* UO2Cl (space group Cmcm): r2SCAN+rVV10 shifted to the HSE06 gap photon energy hν at the 1 per micron onset of direct absorption 3.52 eV, calculated absorption edge offset above Eg 0.25 eV, photon energy hν at the 10 per micron onset of direct absorption 4.09 eV, α at 589 nm (direct transitions only) 0.00 per μm, ideal solar conversion efficiency of a 0.5 micron thick PV cell without phonon-assisted absorption 1.4 %
* K₃PtHS₂O₆Cl₂ (space group Cmc2₁, orthorhombic): r2SCAN shifted to the HSE06 gap photon energy hν at the 1 per micron onset of direct absorption 4.77 eV, calculated absorption edge offset above Eg 0.18 eV, photon energy hν at the 10 per micron onset of direct absorption 4.87 eV, α at 589 nm (direct transitions only) 0.00 per μm, ideal solar conversion efficiency of a 0.5 micron thick PV cell without phonon-assisted absorption 0.0 %
* MgPa₂O₆ (space group Pnnm, orthorhombic): r2SCAN shifted to the HSE06 gap photon energy hν at the 1 per micron onset of direct absorption 4.98 eV, calculated absorption edge offset above Eg 0.27 eV, photon energy hν at the 10 per micron onset of direct absorption 5.31 eV, α at 589 nm (direct transitions only) 0.00 per μm, ideal solar conversion efficiency of a 0.5 micron thick PV cell without phonon-assisted absorption 0.0 %
* C12H20Cl2N2OPt (space group P-1): r2SCAN+rVV10 shifted to the HSE06 gap photon energy hν at the 1 per micron onset of direct absorption 4.27 eV, calculated absorption edge offset above Eg 0.09 eV, photon energy hν at the 10 per micron onset of direct absorption 4.36 eV, α at 589 nm (direct transitions only) 0.00 per μm, ideal solar conversion efficiency of a 0.5 micron thick PV cell without phonon-assisted absorption 0.0 %
* RbNiVO₄ (space group R3̄, rhombohedral): r2SCAN+U shifted to the HSE06 gap photon energy hν at the 1 per micron onset of direct absorption 4.17 eV, calculated absorption edge offset above Eg 0.00 eV, photon energy hν at the 10 per micron onset of direct absorption 4.53 eV, α at 589 nm (direct transitions only) 0.00 per μm, ideal solar conversion efficiency of a 0.5 micron thick PV cell without phonon-assisted absorption 0.0 %
* KBaBP₂O₈ (space group Cc, monoclinic): r2SCAN shifted to the HSE06 gap photon energy hν at the 1 per micron onset of direct absorption 7.99 eV, calculated absorption edge offset above Eg 0.79 eV, photon energy hν at the 10 per micron onset of direct absorption 8.67 eV, α at 589 nm (direct transitions only) 0.00 per μm, ideal solar conversion efficiency of a 0.5 micron thick PV cell without phonon-assisted absorption 0.0 %
* SbO(PO4) (space group P212121): r2SCAN shifted to the HSE06 gap photon energy hν at the 1 per micron onset of direct absorption 5.26 eV, calculated absorption edge offset above Eg 0.61 eV, photon energy hν at the 10 per micron onset of direct absorption 6.14 eV, α at 589 nm (direct transitions only) 0.00 per μm, ideal solar conversion efficiency of a 0.5 micron thick PV cell without phonon-assisted absorption 0.0 %
* C2H4AgN3S2 (space group P21/c): r2SCAN+rVV10 shifted to the HSE06 gap photon energy hν at the 1 per micron onset of direct absorption 3.80 eV, calculated absorption edge offset above Eg 0.06 eV, photon energy hν at the 10 per micron onset of direct absorption 4.60 eV, α at 589 nm (direct transitions only) 0.00 per μm, ideal solar conversion efficiency of a 0.5 micron thick PV cell without phonon-assisted absorption 0.3 %
* Cs₃Sm₂TmSe₆ (space group C2/m, monoclinic): r2SCAN+rVV10 shifted to the HSE06 gap (remark: 4f levels left out) photon energy hν at the 1 per micron onset of direct absorption 3.24 eV, calculated absorption edge offset above Eg 0.68 eV, photon energy hν at the 10 per micron onset of direct absorption 3.33 eV, α at 589 nm (direct transitions only) 0.00 per μm, ideal solar conversion efficiency of a 0.5 micron thick PV cell without phonon-assisted absorption 2.1 %
* CsTlCoCl4 (space group P21/m): r2SCAN+U+rVV10 shifted to the HSE06 gap photon energy hν at the 1 per micron onset of direct absorption 4.29 eV, calculated absorption edge offset above Eg 0.13 eV, photon energy hν at the 10 per micron onset of direct absorption 5.43 eV, α at 589 nm (direct transitions only) 0.00 per μm, ideal solar conversion efficiency of a 0.5 micron thick PV cell without phonon-assisted absorption 0.0 %
* Ba2Ti4O9F2 (space group C2/m): r2SCAN shifted to the HSE06 gap photon energy hν at the 1 per micron onset of direct absorption 4.29 eV, calculated absorption edge offset above Eg 0.18 eV, photon energy hν at the 10 per micron onset of direct absorption 4.85 eV, α at 589 nm (direct transitions only) 0.00 per μm, ideal solar conversion efficiency of a 0.5 micron thick PV cell without phonon-assisted absorption 0.0 %
* La(BF4)3 (space group P63/m): r2SCAN shifted to the HSE06 gap photon energy hν at the 1 per micron onset of direct absorption 9.31 eV, calculated absorption edge offset above Eg 0.04 eV, photon energy hν at the 10 per micron onset of direct absorption 9.38 eV, α at 589 nm (direct transitions only) 0.00 per μm, ideal solar conversion efficiency of a 0.5 micron thick PV cell without phonon-assisted absorption 0.0 %
* Ni₃OF₅ (space group Pmn2₁, orthorhombic): r2SCAN+U shifted to the HSE06 gap photon energy hν at the 1 per micron onset of direct absorption 3.09 eV, calculated absorption edge offset above Eg 0.31 eV, photon energy hν at the 10 per micron onset of direct absorption 3.55 eV, α at 589 nm (direct transitions only) 0.00 per μm, ideal solar conversion efficiency of a 0.5 micron thick PV cell without phonon-assisted absorption 3.5 %
* Gd₂O₂ICl (space group P4mm, tetragonal): r2SCAN+rVV10 shifted to the HSE06 gap photon energy hν at the 1 per micron onset of direct absorption 4.99 eV, calculated absorption edge offset above Eg 0.35 eV, photon energy hν at the 10 per micron onset of direct absorption 5.68 eV, α at 589 nm (direct transitions only) 0.00 per μm, ideal solar conversion efficiency of a 0.5 micron thick PV cell without phonon-assisted absorption 0.0 %
* Sr₂ErPaS₆ (space group P2₁/c, monoclinic): r2SCAN+rVV10 shifted to the HSE06 gap (remark: 4f levels left out) photon energy hν at the 1 per micron onset of direct absorption 3.33 eV, calculated absorption edge offset above Eg 0.12 eV, photon energy hν at the 10 per micron onset of direct absorption 3.48 eV, α at 589 nm (direct transitions only) 0.00 per μm, ideal solar conversion efficiency of a 0.5 micron thick PV cell without phonon-assisted absorption 2.2 %
* RbNa₂ZrF₈ (space group P2/m, monoclinic): r2SCAN shifted to the HSE06 gap photon energy hν at the 1 per micron onset of direct absorption 4.55 eV, calculated absorption edge offset above Eg 0.02 eV, photon energy hν at the 10 per micron onset of direct absorption 4.88 eV, α at 589 nm (direct transitions only) 0.00 per μm, ideal solar conversion efficiency of a 0.5 micron thick PV cell without phonon-assisted absorption 0.0 %
* Na₂NpO₃ (space group C2/m, monoclinic): r2SCAN shifted to the HSE06 gap photon energy hν at the 1 per micron onset of direct absorption 3.36 eV, calculated absorption edge offset above Eg 0.02 eV, photon energy hν at the 10 per micron onset of direct absorption 3.44 eV, α at 589 nm (direct transitions only) 0.00 per μm, ideal solar conversion efficiency of a 0.5 micron thick PV cell without phonon-assisted absorption 1.9 %
* C₇H₆AgF₃N₂O₂ (space group P1̄, triclinic): r2SCAN+rVV10 shifted to the HSE06 gap photon energy hν at the 1 per micron onset of direct absorption 4.19 eV, calculated absorption edge offset above Eg 0.10 eV, photon energy hν at the 10 per micron onset of direct absorption 4.91 eV, α at 589 nm (direct transitions only) 0.00 per μm, ideal solar conversion efficiency of a 0.5 micron thick PV cell without phonon-assisted absorption 0.0 %
* BiMnO(AsO4) (space group P-1): r2SCAN+U shifted to the HSE06 gap photon energy hν at the 1 per micron onset of direct absorption 3.63 eV, calculated absorption edge offset above Eg 0.01 eV, photon energy hν at the 10 per micron onset of direct absorption 4.85 eV, α at 589 nm (direct transitions only) 0.00 per μm, ideal solar conversion efficiency of a 0.5 micron thick PV cell without phonon-assisted absorption 0.7 %
* ScGa₂Cl₅ (space group C2/c, monoclinic): r2SCAN+rVV10 shifted to the HSE06 gap photon energy hν at the 1 per micron onset of direct absorption 3.36 eV, calculated absorption edge offset above Eg 0.06 eV, photon energy hν at the 10 per micron onset of direct absorption 3.74 eV, α at 589 nm (direct transitions only) 0.00 per μm, ideal solar conversion efficiency of a 0.5 micron thick PV cell without phonon-assisted absorption 1.8 %
* Mn₂VI₆ (space group C2/m, monoclinic): r2SCAN+U+rVV10 shifted to the HSE06 gap photon energy hν at the 1 per micron onset of direct absorption 3.55 eV, calculated absorption edge offset above Eg 0.50 eV, photon energy hν at the 10 per micron onset of direct absorption 4.40 eV, α at 589 nm (direct transitions only) 0.00 per μm, ideal solar conversion efficiency of a 0.5 micron thick PV cell without phonon-assisted absorption 0.9 %
* CmSeBr (space group P2₁/c, monoclinic): r2SCAN+rVV10 shifted to the HSE06 gap photon energy hν at the 1 per micron onset of direct absorption 3.18 eV, calculated absorption edge offset above Eg 0.11 eV, photon energy hν at the 10 per micron onset of direct absorption 3.28 eV, α at 589 nm (direct transitions only) 0.00 per μm, ideal solar conversion efficiency of a 0.5 micron thick PV cell without phonon-assisted absorption 2.9 %
* tin(IV) dichloride difluoride (SnCl₂F₂) (space group P1̄, triclinic): r2SCAN+rVV10 shifted to the HSE06 gap photon energy hν at the 1 per micron onset of direct absorption 4.09 eV, calculated absorption edge offset above Eg 0.08 eV, photon energy hν at the 10 per micron onset of direct absorption 5.50 eV, α at 589 nm (direct transitions only) 0.00 per μm, ideal solar conversion efficiency of a 0.5 micron thick PV cell without phonon-assisted absorption 0.0 %
* RbKSrCl4 (space group I4mm): r2SCAN+rVV10 shifted to the HSE06 gap photon energy hν at the 1 per micron onset of direct absorption 6.01 eV, calculated absorption edge offset above Eg 0.13 eV, photon energy hν at the 10 per micron onset of direct absorption 7.09 eV, α at 589 nm (direct transitions only) 0.00 per μm, ideal solar conversion efficiency of a 0.5 micron thick PV cell without phonon-assisted absorption 0.0 %